Computed values

Compound  Space group  Functional  Result
Sc8As3PSe4  R-3m  DFT-r2SCAN  N(E$_F$) 0.42 per eV per atom
tetragonal Au$_3$ZnAl$_2$  P4/mmm, No. 123  MACE-MPA-0 (machine-learned potential)  lowest q = 0 optical phonon frequency ν$_{opt}$ (minus sign if imaginary) 35.03 1/cm
Cs4U3Si4O17  Cm  r2SCAN+U  ρ$_{calc}$ 5.39 g cm⁻³
rhombohedral Li$_7$PuO$_6$  R3, No. 146  DFT-r2SCAN  modulus of the Pu atomic spin moment with SO coupling 2.53 Bohr magnetons; total spin moment (SOC included) 2.83 μB per formula unit